{"compound": "In₂SnC", "space_group": "P6₃/mmc", "method": "HSE", "density of states within about 0.2 eV of the Fermi level [states/eV per atom]": 0.180}
{"compound": "Ca₅Ag₂Cd", "space_group": "I4/mcm", "method": "r²SCAN", "nearest neighbours (Ag–Ag) [Å]": 2.85, "nearest neighbours (Ca–Ag) [Å]": 3.19, "nearest neighbours (Ca–Cd) [Å]": 3.41}
{"compound": "Ba₃SrCa₂S₆", "space_group": "C2/m", "method": "HSE", "electronic permittivity": 4.40, "refractive index": 2.10, "birefringence": 0.012, "reflectance below the gap": 0.125, "electronic polarisability [Å³ per formula unit]": 43.0}
{"compound": "molybdenum dichloride dioxide", "space_group": "Cc", "method": "r²SCAN", "shear modulus [GPa]": 9, "Young's modulus [GPa]": 23}
{"compound": "NaLi₂LaAs₂", "space_group": "P3̄m1", "method": "r²SCAN", "distance to the next valence band [eV]": 0.10}
{"compound": "SrCu₄Ga₂", "space_group": "I4/mcm", "method": "r²SCAN", "unscreened plasma energy of free electrons [eV]": 5.23, "least unscreened plasma energy over polarisations [eV]": 4.79, "lowest plasmon [eV]": 2.10, "width of clear window above plasmon [eV]": 0.00, "plasmonic quality −ε1/ε2 at 633 nm": 0.75, "sunlight absorbed by an opaque piece [%]": 34}
{"compound": "Mg₅PtIn", "space_group": "P4/mmm", "method": "r²SCAN", "computed band gap [eV]": 0.00}
{"compound": "SrMg₅Sn₂", "space_group": "Immm", "method": "r²SCAN", "density [g/cm³]": 3.51, "energy above competing phases [meV/atom]": 46, "cohesive energy [eV/atom]": 2.40, "states at Fermi level [per eV per atom]": 0.28}
{"compound": "MgFeCrO4", "space_group": "P4122", "system": "at 300 K", "method": "r2SCAN+U", "lattice thermal conductivity [W/(m K)]": 28, "isotopically pure lattice thermal conductivity [W/(m K)]": 28, "lattice thermal conductivity in 100 nm grains [W/(m K)]": 10, "lattice thermal diffusivity [mm²/s]": 9.6, "isochoric heat capacity [MJ/(m³ K)]": 2.88, "heat capacity weighted anharmonic linewidth percent of frequency": 0.97}
{"compound": "BaReN₃", "space_group": "Cmcm", "system": "constrained to the BaMnN₃ lattice", "method": "HSE", "computed band gap [eV]": 0.00}
{"compound": "Mg₃In₂Se₆", "space_group": "R3", "method": "r2SCAN+SOC", "valence spin splitting [meV]": 0.00, "valence spin splitting coefficient α [eV Å]": 0.05, "conduction spin splitting [meV]": 0.00}
{"compound": "RaB2C2", "space_group": "I4/mcm", "method": "r²SCAN", "distance to the next valence band [eV]": 0.34}